Simulation summary

## Ba2Bi2O2Se3 (C2/m)
r2SCAN+rVV10 results
max. phonon frequency: 569 cm^-1
frequency of the highest longitudinal optical (LO) mode at the Γ point: 569 cm^-1
centroid of the phonon DOS: 157 cm^-1
Debye temperature from the mean phonon frequency: 302 K
largest phonon DOS gap: 168 cm^-1
zero-point energy: 29.3 meV atom⁻¹

## RbGdF<sub>4</sub> (rubidium gadolinium fluoride) (P4/mmm, no. 123)
r2SCAN results
abs(C<sub>Q</sub>) for Gd: 227 MHz
highest zero-field quadrupole resonance frequency of the Gd nuclei: 114 MHz
fluorine electric field gradient (V<sub>zz</sub>): -3.17 ×10²¹ V/m²
(V<sub>xx</sub> − V<sub>yy</sub>)/V<sub>zz</sub> at the F site: 0.99